First-principles data

At the HSE06 level, Pb2HgI4 (space group R-3m) shows a calculated least direct gap of 2.48 eV, a calculated band gap with spin-orbit coupling of 1.70 eV and a calculated least direct gap with spin-orbit coupling of 1.70 eV.